DFT results

* PtPdGe2 (P21/m): DFT (PBEsol) volume of the conventional unit cell (8 atoms) 127.8 Å³
* SrPtGe2 (Cmcm): DFT (r2SCAN) volume of the conventional unit cell (16 atoms) 347.5 Å³
* CoRuNi2 (C2/m): PET-OMat-S (machine-learned potential) volume of the conventional unit cell (Z = 2) 93.00 Å³, volume per atom 11.63 Å³
* ZrSiC2 (P3m1): SCAN volume of the conventional unit cell 53.25 Å³, number of formula units Z 1
* KIO3 (P63): DFT (r2SCAN) volume of the conventional unit cell (Z = 2) 241.5 Å³
* CuNi3 (Pm-3m): revPBE volume of the conventional unit cell (Z = 1) 45.46 Å³
* HfSiO4 (F-43m): DFT (PBEsol) volume of the conventional unit cell 554.7 Å³, number of formula units Z 4
* stannite Cu2ZnGeSe4 (I-42m): HSEsol volume of the conventional unit cell 340.8 Å³, number of atoms in the cell 16
* Mg2ZnCu2O5 (Imm2): PBEsol+U volume of the conventional unit cell 233.8 Å³, number of atoms in the cell 20
* Li2Ba2SbBi (P-6m2): DFT (r2SCAN) volume of the conventional unit cell 197.2 Å³, number of formula units Z 1, volume per atom 32.87 Å³
* Sr3MgIn12 (P4/mmm): DFT (r2SCAN) volume of the conventional unit cell 440.8 Å³, number of atoms in the cell 16
* HfNiCu (I4mm): DFT (r2SCAN) volume of the conventional unit cell 86.16 Å³, number of atoms in the cell 6, volume per atom 14.36 Å³
* Rh4Bi4Se3S (R3): DFT (r2SCAN) volume of the conventional unit cell (hexagonal axes) 751.0 Å³, number of atoms in the cell 36
* K4ZnSb2 (R-3m): vdW-DF-cx volume of the conventional unit cell (hexagonal axes, Z = 3) 883.1 Å³, volume per atom 42.05 Å³
* HfRuP (P-62m): DFT (PBEsol) volume of the conventional unit cell 131.5 Å³, number of formula units Z 3, volume per atom 14.61 Å³
* NaAuC2 (P4/mmm): TM volume of the conventional unit cell 69.89 Å³, number of formula units Z 1
* Ca5Mn2O7 (R-3m): r²SCAN+U volume of the conventional unit cell (hexagonal axes) 541.8 Å³, number of atoms in the cell 42
* beta-SiC: DFT-LDA volume of the conventional unit cell 81.12 Å³, number of formula units Z 4
* Cu3AgBi2O6 (P21/c): SevenNet-0 (machine-learned potential) volume of the conventional unit cell 341.2 Å³, number of atoms in the cell 24
* NiAgCu4Al2 (R3m): PET-OMat-S (machine-learned potential) volume of the conventional unit cell (hexagonal axes) 311.2 Å³, number of formula units Z 3
* In4AlSb5 (I-4): DFT (PBE) volume of the conventional unit cell 702.4 Å³, number of atoms in the cell 20
* Pb2Sn4TeSSe4 (Cmmm): DFT (PBEsol) volume of the conventional unit cell 657.5 Å³, number of formula units Z 2
* Pb2CdO2I2 (C2/m): rVV10 volume of the conventional unit cell (14 atoms) 368.7 Å³
* MoRuAl (I4mm): MS2 volume of the conventional unit cell 84.77 Å³, number of formula units Z 2, volume per atom 14.13 Å³